Simulation summary

r2SCAN+rVV10 predicts that the (20-1) facet of Sn2TeSe6 [#12] (top layer 3 Se, then Sn2Te) has an E_cleav of 18.7 meV/Å² and a tensile surface stress τ averaged over in-plane directions of 0.1 N/m.

r2SCAN+rVV10 predicts that the (0001) surface of W3Te2Se4 [P-6m2] (ending in Se over W, Se and Te) has an E_cleav of 15.5 meV/Å² and a tensile surface stress τ averaged over in-plane directions of 0.0 N/m.